DFT results

- CsEr6CI12 (space group R-3): r²SCAN+rVV10 Cs 5p orbital occupancy per atom 6.0, occupied Cs 5p band center relative to the valence band maximum -9.66 eV, Er 5d orbital occupancy per atom 2.1, C 2p orbital occupancy per atom 3.3, occupied C 2p band center relative to the valence band maximum -2.55 eV, I 5p orbital occupancy per atom 5.3
- Ti2MnCo (space group P4/mmm): r2SCAN meta-GGA Ti 3d orbital occupancy per atom 2.9, barycentre of the filled part of the Ti 3d band referenced to the Fermi energy -1.99 eV, Mn 3d orbital occupancy per atom 6.0, barycentre of the filled part of the Mn 3d band referenced to the Fermi energy -1.37 eV, Co 3d orbital occupancy per atom 7.9, barycentre of the filled part of the Co 3d band referenced to the Fermi energy -2.24 eV
- Ca2Ni3RuSi4 (space group P-4m2): r2SCAN meta-GGA Ni 3d orbital occupancy per atom 8.9, barycentre of the filled part of the Ni 3d band referenced to the Fermi energy -2.29 eV, Ru 4d orbital occupancy per atom 7.6, barycentre of the filled part of the Ru 4d band referenced to the Fermi energy -2.71 eV, Si 3p orbital occupancy per atom 3.1, barycentre of the filled part of the Si 3p band referenced to the Fermi energy -3.46 eV
- Tl4HfTe4 (space group R-3): r²SCAN+rVV10 Tl 6s orbital occupancy per atom 1.8, occupied Tl 6s band center relative to the valence band maximum -5.17 eV, Tl 6p orbital occupancy per atom 1.2, Hf 5d orbital occupancy per atom 2.8, Te 5s orbital occupancy per atom 1.7, occupied Te 5s band center relative to the valence band maximum -10.90 eV
- Hf2V4Ga3N3 (space group C2/c): r2SCAN meta-GGA Ga 4p orbital occupancy per atom 2.4, barycentre of the filled part of the Ga 4p band referenced to the Fermi energy -3.64 eV, N 2p orbital occupancy per atom 4.1, barycentre of the filled part of the N 2p band referenced to the Fermi energy -5.95 eV
- NaEuBO3 (space group C2/m): r2SCAN meta-GGA Eu 5d orbital occupancy per atom 0.8, occupied Eu 5d band center relative to the valence band maximum -6.44 eV, Eu 4f orbital occupancy per atom 7.0, occupied Eu 4f band center relative to the valence band maximum -0.20 eV, B 2p orbital occupancy per atom 1.1, occupied B 2p band center relative to the valence band maximum -8.09 eV
- Ba2MgPd4Sb3 (space group P-4m2): r2SCAN meta-GGA Ba 5p orbital occupancy per atom 6.0, barycentre of the filled part of the Ba 5p band referenced to the Fermi energy -13.47 eV, Pd 4d orbital occupancy per atom 9.5, barycentre of the filled part of the Pd 4d band referenced to the Fermi energy -3.09 eV, Sb 5s orbital occupancy per atom 1.7, barycentre of the filled part of the Sb 5s band referenced to the Fermi energy -9.64 eV
- MoO3 (space group P63): r2SCAN meta-GGA Mo 4d orbital occupancy per atom 3.3, occupied Mo 4d band center relative to the valence band maximum -3.91 eV, O 2p orbital occupancy per atom 4.7, occupied O 2p band center relative to the valence band maximum -2.25 eV
- BaAgAuTe2 (space group Cmme): r²SCAN+rVV10 Te 5s orbital occupancy per atom 1.8, occupied Te 5s band center relative to the valence band maximum -11.21 eV, Te 5p orbital occupancy per atom 5.0, occupied Te 5p band center relative to the valence band maximum -2.59 eV
- AgAs3S5 (space group C2/m): r2SCAN meta-GGA Ag 4d orbital occupancy per atom 9.8, occupied Ag 4d band center relative to the valence band maximum -3.55 eV, As 4s orbital occupancy per atom 1.9, occupied As 4s band center relative to the valence band maximum -10.40 eV, As 4p orbital occupancy per atom 2.6, S 3p orbital occupancy per atom 4.5
- RbBiHgF6 (space group P312): r2SCAN meta-GGA Hg 5d orbital occupancy per atom 9.9, occupied Hg 5d band center relative to the valence band maximum -4.10 eV, F 2p orbital occupancy per atom 5.7, occupied F 2p band center relative to the valence band maximum -2.58 eV
- TiIrPtGa (space group I-4m2): r2SCAN meta-GGA Ga 4s orbital occupancy per atom 1.2, barycentre of the filled part of the Ga 4s band referenced to the Fermi energy -8.04 eV, Ga 4p orbital occupancy per atom 2.5, barycentre of the filled part of the Ga 4p band referenced to the Fermi energy -4.56 eV
- ScHf2Zr3N6 (space group C2/m): r2SCAN meta-GGA Sc 3d orbital occupancy per atom 1.5, barycentre of the filled part of the Sc 3d band referenced to the Fermi energy -4.33 eV, Hf 5d orbital occupancy per atom 2.3, barycentre of the filled part of the Hf 5d band referenced to the Fermi energy -4.82 eV, Zr 4d orbital occupancy per atom 2.5, barycentre of the filled part of the Zr 4d band referenced to the Fermi energy -4.15 eV
- RbYP2O7 (space group P21/c): r2SCAN meta-GGA Rb 4p orbital occupancy per atom 6.0, occupied Rb 4p band center relative to the valence band maximum -8.53 eV, Y 4d orbital occupancy per atom 1.1, occupied Y 4d band center relative to the valence band maximum -3.31 eV, P 3p orbital occupancy per atom 1.1, occupied P 3p band center relative to the valence band maximum -4.91 eV
- Sr4BiSe2 (space group Cmcm): r²SCAN+rVV10 Bi 6s orbital occupancy per atom 1.8, occupied Bi 6s band center relative to the valence band maximum -10.36 eV, Bi 6p orbital occupancy per atom 4.9, occupied Bi 6p band center relative to the valence band maximum -1.81 eV, Se 4p orbital occupancy per atom 5.4, occupied Se 4p band center relative to the valence band maximum -3.73 eV
- Ra2CdNpO6 (space group Fm-3m): r²SCAN+U Cd 4d orbital occupancy per atom 9.9, occupied Cd 4d band center relative to the valence band maximum -6.61 eV, Np 6d orbital occupancy per atom 1.8, occupied Np 6d band center relative to the valence band maximum -3.24 eV, Np 5f orbital occupancy per atom 3.6, occupied Np 5f band center relative to the valence band maximum -1.49 eV
- Ag3TcI2Cl6 (space group C2/m): r²SCAN+rVV10 Ag 4d orbital occupancy per atom 9.8, barycentre of the filled part of the Ag 4d band referenced to the Fermi energy -2.90 eV, Tc 4d orbital occupancy per atom 5.2, barycentre of the filled part of the Tc 4d band referenced to the Fermi energy -3.50 eV, I 5p orbital occupancy per atom 5.3, barycentre of the filled part of the I 5p band referenced to the Fermi energy -2.00 eV
- Y3IrSi2 (space group Pnma): r2SCAN meta-GGA Y 4d orbital occupancy per atom 2.0, barycentre of the filled part of the Y 4d band referenced to the Fermi energy -2.10 eV, Ir 5d orbital occupancy per atom 8.1, barycentre of the filled part of the Ir 5d band referenced to the Fermi energy -3.01 eV, Si 3p orbital occupancy per atom 3.1, barycentre of the filled part of the Si 3p band referenced to the Fermi energy -2.37 eV
- Sc3Pt12Al (space group P4/mmm): r2SCAN meta-GGA Sc 3d orbital occupancy per atom 1.9, barycentre of the filled part of the Sc 3d band referenced to the Fermi energy -3.11 eV, Pt 5d orbital occupancy per atom 9.0, barycentre of the filled part of the Pt 5d band referenced to the Fermi energy -3.45 eV, Al 3p orbital occupancy per atom 2.1, barycentre of the filled part of the Al 3p band referenced to the Fermi energy -4.98 eV
- Ni2GeP (space group Pbcm): r2SCAN meta-GGA P 3p orbital occupancy per atom 3.7, barycentre of the filled part of the P 3p band referenced to the Fermi energy -4.78 eV
- KAgFe2Cl8 (space group P-3m1): r²SCAN+U+rVV10 Cl 3p orbital occupancy per atom 5.6, occupied Cl 3p band center relative to the valence band maximum -2.04 eV
- KUO3Br (space group Cmcm): r2SCAN meta-GGA K 3p orbital occupancy per atom 6.0, occupied K 3p band center relative to the valence band maximum -11.82 eV, U 6d orbital occupancy per atom 1.7, occupied U 6d band center relative to the valence band maximum -3.47 eV, U 5f orbital occupancy per atom 2.6, occupied U 5f band center relative to the valence band maximum -2.08 eV
- CrMnFeSi (space group F-43m): r2SCAN meta-GGA Cr 3d orbital occupancy per atom 5.1, barycentre of the filled part of the Cr 3d band referenced to the Fermi energy -2.70 eV, Mn 3d orbital occupancy per atom 6.1, barycentre of the filled part of the Mn 3d band referenced to the Fermi energy -2.13 eV, Fe 3d orbital occupancy per atom 7.0, barycentre of the filled part of the Fe 3d band referenced to the Fermi energy -2.10 eV
- Ba2Pd3AgSb4 (space group P-4m2): r²SCAN+rVV10 Sb 5s orbital occupancy per atom 1.7, barycentre of the filled part of the Sb 5s band referenced to the Fermi energy -9.40 eV, Sb 5p orbital occupancy per atom 3.8, barycentre of the filled part of the Sb 5p band referenced to the Fermi energy -2.95 eV
- BaSnTe2 (space group P4/mmm): r²SCAN+rVV10 Ba 5p orbital occupancy per atom 6.0, occupied Ba 5p band center relative to the valence band maximum -12.81 eV, Sn 5s orbital occupancy per atom 1.9, occupied Sn 5s band center relative to the valence band maximum -6.14 eV, Sn 5p orbital occupancy per atom 1.8, Te 5s orbital occupancy per atom 1.8
- Bi6GeTe10 (space group R-3m): r²SCAN+rVV10 Te 5s orbital occupancy per atom 1.9, occupied Te 5s band center relative to the valence band maximum -10.84 eV, Te 5p orbital occupancy per atom 4.3, occupied Te 5p band center relative to the valence band maximum -2.35 eV
- Rb2NaZnBi2 (space group Ibam): r²SCAN+rVV10 Rb 4p orbital occupancy per atom 6.0, barycentre of the filled part of the Rb 4p band referenced to the Fermi energy -12.03 eV, Zn 3d orbital occupancy per atom 10, barycentre of the filled part of the Zn 3d band referenced to the Fermi energy -6.84 eV, Bi 6s orbital occupancy per atom 1.8, barycentre of the filled part of the Bi 6s band referenced to the Fermi energy -10.10 eV
- Y3TaPt12 (space group P4/mmm): r2SCAN meta-GGA Y 4d orbital occupancy per atom 2.2, barycentre of the filled part of the Y 4d band referenced to the Fermi energy -3.42 eV, Ta 5d orbital occupancy per atom 3.7, barycentre of the filled part of the Ta 5d band referenced to the Fermi energy -4.10 eV, Pt 5d orbital occupancy per atom 9.0, barycentre of the filled part of the Pt 5d band referenced to the Fermi energy -3.29 eV
- Ra5HO4 (space group C2/m): r2SCAN meta-GGA O 2p orbital occupancy per atom 5.3, barycentre of the filled part of the O 2p band referenced to the Fermi energy -4.00 eV, H 1s orbital occupancy per atom 1.6, barycentre of the filled part of the H 1s band referenced to the Fermi energy -4.79 eV
- LaScCu2Ge2 (space group P-3m1): r2SCAN meta-GGA La 5d orbital occupancy per atom 2.1, barycentre of the filled part of the La 5d band referenced to the Fermi energy -2.38 eV, La 4f orbital occupancy per atom 0.2, barycentre of the filled part of the La 4f band referenced to the Fermi energy -1.73 eV, Sc 3d orbital occupancy per atom 1.9, barycentre of the filled part of the Sc 3d band referenced to the Fermi energy -2.49 eV
- ZrTaSb (space group I4/mmm): r2SCAN meta-GGA Zr 4d orbital occupancy per atom 3.3, barycentre of the filled part of the Zr 4d band referenced to the Fermi energy -2.30 eV, Ta 5d orbital occupancy per atom 4.1, barycentre of the filled part of the Ta 5d band referenced to the Fermi energy -2.29 eV, Sb 5s orbital occupancy per atom 1.4, barycentre of the filled part of the Sb 5s band referenced to the Fermi energy -10.82 eV
- Y3SiO (space group Pnma): r2SCAN meta-GGA Y 4d orbital occupancy per atom 1.9, barycentre of the filled part of the Y 4d band referenced to the Fermi energy -2.29 eV, Si 3p orbital occupancy per atom 3.2, barycentre of the filled part of the Si 3p band referenced to the Fermi energy -2.36 eV, O 2p orbital occupancy per atom 4.9, barycentre of the filled part of the O 2p band referenced to the Fermi energy -5.60 eV